First-principles data

compound, space group, system, method, remark, result, experiment
Y₂CoAl₃, P6₃/mmc, -, r2SCAN, -, field gradient Vzz (Al) -1.74 ×10²¹ V/m²; field gradient's asymmetry (Al) 0.61; quadrupole coupling size (Al) 6.18 MHz; highest NQR line (Al) 1.75 MHz, -
CdZn4SeTe4, R3m, +1.2% biaxial strain in the (10-10) plane, Stillinger-Weber (force field), -, "energy relative to the unstrained cell 2.188 meV/atom; mean in-plane stress, positive in tension 1.031 GPa", -
ScW, P4/nmm, -, r2SCAN, -, width of hyperbolic range 0.00 eV; mean interband ε2 from 800 to 2500 nm 41, -
Co₅Zn₂GaB₂, P4/mbm, -, r2SCAN, -, field gradient Vzz (Zn) -1.00 ×10²¹ V/m²; field gradient's asymmetry (Zn) 0.95; quadrupole coupling size (Zn) 2.96 MHz; highest NQR line (Zn) 0.790 MHz; field gradient Vzz (Ga) 2.26 ×10²¹ V/m²; field gradient's asymmetry (Ga) 0.00, -
Ba₄AsSe₂I, P2/m, -, r²SCAN+rVV10, -, hole mass (along b) 0.33 m_e; hole mass (at 2° from [101]) 1.1 m_e; hole mass (at 3° from [10−1]) 5.9 m_e, -
MnRuRh₆, P4/mmm, -, r2SCAN, -, quadrupole coupling size (Ru) 13.3 MHz; highest NQR line (Ru) 3.83 MHz, -
Cd₂Ta₂O₇, Fd-3m, -, r2SCAN, -, computed band gap 2.65 eV, band gap 3.35 eV
Li3AsO4, Pmn21, -, r2SCAN, signs depend on the cell's orientation, piezoelectric stress coefficient (e15) 0.22 C/m²; piezoelectric stress coefficient (e24) 0.22 C/m²; piezoelectric stress coefficient (e31) 0.34 C/m²; piezoelectric stress coefficient (e32) 0.33 C/m²; piezoelectric stress coefficient (e33) -0.71 C/m², -
Cs2NaPa3S8, R3m, -, r²SCAN+rVV10, -, computed band gap 0.00 eV, -
Ba₂InGa₂, C2/c, -, r2SCAN, -, quadrupole coupling size (In) 157 MHz; highest NQR line (In) 25.9 MHz; field gradient Vzz (Ga) -3.44 ×10²¹ V/m²; field gradient's asymmetry (Ga) 0.33; quadrupole coupling size (Ga) 14.2 MHz; highest NQR line (Ga) 7.24 MHz, -
YTa₃O₉, P2₁/m, -, G0W0@r²SCAN, -, "complexity factor of the holes by G0W0 5.0; hole mass by G0W0, in the lightest direction 1.44 mₑ; hole mass by G0W0, in the heaviest direction 9.27 mₑ; assured complexity factor of the holes by G0W0 2.0; assured density-of-states mass of the holes by G0W0 2.74 mₑ", -
hexagonal perovskite Ba₃NiIr₂O₉, -, -, r²SCAN+U, -, formation energy -1.97 eV/atom, -